SrCdBi2 in I4/mmm, #139 by r2SCAN+rVV10 -> net moment 0.00 μB/atom
U2PtC2 in I4/mmm by r2SCAN+rVV10 -> net moment 0.63 μB/atom
L12 Mn3Rh by PBE -> net moment 0.43 μB/atom
Sc2N in P-3m1, #164 by r²SCAN -> net moment 0.00 μB/atom
Ba3RhO5 in Immm, #71 by r²SCAN (remark: the magnetic order is undecided) -> net moment 0.11 μB/atom
Cu11S8 in R3m, #160 by r²SCAN -> net moment 0.00 μB/atom
VH2BO5 in P-1 by r²SCAN -> net moment 0.00 μB/atom
Li4MgSeS2 in I-4m2 by HSE06 -> net moment 0.00 μB/atom
LaGdSb4 in Cmc21, #36 by r²SCAN -> net moment 0.00 μB/atom
indium oxyfluoride in Fddd, #70 by HSE06 -> net moment 0.00 μB/atom
CsKWO4 in Cmcm, #63 by r²SCAN -> net moment 0.00 μB/atom
Th2PaPd5 in Amm2, #38 by r²SCAN -> net moment 0.00 μB/atom